DFT results

Q: What does r2SCAN+SOC give for electron transport in Y₂ZnPtO₆ [P2₁/c, no. 14]?
A: The thermoelectric power (TEP) at 600 K with doping of 1e+18 per cubic centimetre is -732 μV/K, the thermoelectric power (TEP) at 600 K with doping of 1e+19 per cubic centimetre is -534 μV/K, the thermoelectric power (TEP) at 600 K with doping of 1e+20 per cubic centimetre is -338 μV/K and the thermoelectric power (TEP) at 600 K with doping of 1e+21 per cubic centimetre is -154 μV/K.